Simulation summary

Calculations on Cs2ClI (R-3m) with DFT-LDA yield a unit cell volume (hexagonal axes) of 534.7 Å³ and a number of formula units Z of 3.
Calculations on BiAlO3 (P3m1) with PBE+D3(BJ) yield a volume of the conventional unit cell of 66.19 Å³, a number of atoms in the cell of 5 and a volume per atom of 13.24 Å³.
With r²SCAN, we obtain for Zr2Zn3Al3 (Im-3m) a unit cell volume (32 atoms) of 531.2 Å³ and a volume per atom of 16.60 Å³.
With GGA-PBEsol, we obtain for Hf2Ta2WC5 (No. 44) a unit-cell volume of 225.1 Å³ and a number of formula units Z of 2.
Calculations on NiPdZn10 (No. 44) with r²SCAN+rVV10 yield a unit cell volume (Z = 2) of 319.2 Å³.
Calculations on GaAlNAs (P-4m2) with HSE yield a unit cell volume of 128.3 Å³, a number of formula units Z of 2 and a volume per atom of 16.04 Å³.
Calculations on AcCuF6 (R-3m) with HSE (remark: not the ground state) yield a cell volume V (hexagonal axes) of 305.8 Å³ and a number of atoms in the cell of 24.
With r²SCAN+U, we obtain for FeF2 (P2/m) a cell volume V of 221.6 Å³ and a number of formula units Z of 6.
Calculations on Sr2ZnSiS5 (Pbca) with r²SCAN yield a unit cell volume (Z = 8) of 1669 Å³.
Calculations on Cu2Hg2SiSe5 (P-4) with r²SCAN+rVV10 yield a volume of the conventional unit cell (Z = 8) of 1870 Å³.
Calculations on WRh5Pt2 (No. 139) with r²SCAN yield a unit cell volume (Z = 2) of 229.0 Å³.
With GGA-PBEsol, we obtain for Mg2HgS3 (No. 43) a volume of the unit cell (Z = 16) of 2245 Å³.
With GGA-PBEsol, we obtain for MgHgTe2 (P3m1) a unit-cell volume of 135.8 Å³ and a number of formula units Z of 1.
With DFT-LDA, we obtain for AlB3P4 (No. 215) a unit-cell volume of 107.3 Å³ and a number of formula units Z of 1.
With PET-OMAD-S (machine-learned potential), we obtain for ScCu4Ga (No. 216) a unit cell volume (Z = 4) of 321.7 Å³ and a volume per atom of 13.40 Å³.
With r²SCAN+rVV10, we obtain for NaPd4P2 (No. 166) a unit cell volume (hexagonal axes, Z = 3) of 345.2 Å³.
Calculations on CsRbP3 (No. 69) with r²SCAN+rVV10 yield a unit cell volume of 1332 Å³, a number of formula units Z of 8 and a volume per atom of 33.29 Å³.
Calculations on HfRe2 (No. 194) with r²SCAN yield a volume of the unit cell (12 atoms) of 205.2 Å³.
Calculations on Ta2VO7 (No. 62) with r²SCAN+U+rVV10 yield a conventional cell volume (40 atoms) of 448.0 Å³.
With PET-OMat-S (machine-learned potential), we obtain for VCr3B2 (No. 42) a unit cell volume of 232.7 Å³, a number of atoms in the cell of 24 and a volume per atom of 9.694 Å³.
With PW91, we obtain for SnC5Si2 (No. 156) a cell volume V (8 atoms) of 88.67 Å³.
Calculations on K2Ca7 (No. 63) with r²SCAN+rVV10 yield a conventional cell volume of 3599 Å³ and a number of formula units Z of 8.
With GGA-PBEsol, we obtain for Hf2Zr3TiN6 (No. 189) a conventional cell volume of 135.3 Å³ and a number of atoms in the cell of 12.
Calculations on Ti2NbV2Fe (C2/m) with GGA-PBEsol yield a unit cell volume (12 atoms) of 175.8 Å³ and a volume per atom of 14.65 Å³.
With GGA-PBEsol, we obtain for rutile HfO2 a conventional cell volume of 74.41 Å³ and a number of atoms in the cell of 6.
Calculations on K3SbSe3 (No. 160) with SevenNet-0 (machine-learned potential) yield a volume of the conventional unit cell (hexagonal axes, 21 atoms) of 741.7 Å³.
Calculations on W2MnB2 (P4/mbm) with r²SCAN yield a cell volume V of 106.1 Å³ and a number of atoms in the cell of 10.
Calculations on Sr2Pt2Si3Ge3 (No. 5) with SevenNet-l3i5 (machine-learned potential) yield a cell volume of 402.1 Å³ and a number of atoms in the cell of 20.
With r²SCAN, we obtain for LaAg3Ni4O12 (Im-3) a volume of the unit cell of 406.4 Å³, a number of formula units Z of 2 and a volume per atom of 10.16 Å³.
With HSE, we obtain for Mg3SSeTe (Imm2) a unit cell volume of 327.2 Å³ and a number of atoms in the cell of 12.
With r²SCAN+rVV10, we obtain for KLi3S2 (No. 31) a unit-cell volume of 212.9 Å³, a number of atoms in the cell of 12 and a volume per atom of 17.74 Å³.
With r²SCAN+SOC, we obtain for AlGa3Sb3As (No. 6) a unit cell volume of 219.0 Å³, a number of formula units Z of 1 and a volume per atom of 27.38 Å³.